Simulation summary

Ag2GaAl in C2/c
functional: r²SCAN
EFG Vzz (Ag): -1.49 ×10²¹ V/m²
Ag quadrupolar asymmetry parameter ηQ: 0.90
EFG Vzz (Ga): 4.19 ×10²¹ V/m²
Ga quadrupolar asymmetry parameter ηQ: 0.59
unsigned quadrupole coupling constant (QCC) of Ga: 17.3 MHz
highest Ga NQR frequency: 9.15 MHz